Calculated properties

* CsV$_{2}$O$_{5}$ (P2$_{1}$/c): r2SCAN+U bulk modulus 28 GPa
* La$_{4}$P$_{3}$ (I-43d): r2SCAN+rVV10 bulk modulus 73 GPa
* Ba$_{2}$Mn$_{2}$TiSi$_{2}$O$_{9}$(PO$_{4}$) (P-1): r2SCAN+U bulk modulus 83 GPa
* PdS2O5 (Cmcm): r2SCAN+rVV10 bulk modulus 20 GPa
* C$_{18}$H$_{10}$N$_{4}$O$_{4}$Zn (P-1): r2SCAN+rVV10 bulk modulus 22 GPa
* Mg$_{3}$IrPd$_{2}$In$_{3}$ (P-62m): r²SCAN bulk modulus 92 GPa
* Y4MgS7 (Cm): r2SCAN+rVV10 bulk modulus 79 GPa
* ordered HfSb$_{0.5}$As$_{0.25}$P$_{0.25}$ (P-3m1): r²SCAN bulk modulus 125 GPa
* galena (lead monosulfide): optB88-vdW bulk modulus 56 GPa; vs measured: bulk modulus = 52.9 GPa
* ordered AgIn$_{0.5}$Ga$_{0.5}$S$_{2}$ (I-4): r²SCAN bulk modulus 63 GPa
* Nb$_{4}$C$_{3}$P (R-3m): PBEsol bulk modulus 267 GPa
* CaLa$_{5}$Te$_{8}$ (I-4): r2SCAN+rVV10 bulk modulus 52 GPa
* Al2CrTeO8 (Cmmm): PET-OMat-S (machine-learned potential) bulk modulus 198 GPa
* BaMg8Zn4 (I4/mmm): r²SCAN bulk modulus 44 GPa
* Ba$_{3}$Sr$_{3}$Ca$_{8}$ (C2/m): r²SCAN bulk modulus 13 GPa
* Ta$_{2}$WSi$_{3}$C$_{6}$ (P3m1): PET-OMat-S (machine-learned potential) bulk modulus 204 GPa